DFT results

According to r2SCAN meta-GGA, AgBiMo$_2$O$_8$ (space group I-4) has a vib. free energy (50 K) of 62 meV per atom, a vib. free energy (100 K) of 59 meV per atom, a vib. free energy (200 K) of 44 meV per atom, a vib. free energy (298 K) of 22 meV per atom, a vib. free energy (600 K) of -83 meV per atom and a vib. free energy (1000 K) of -277 meV per atom.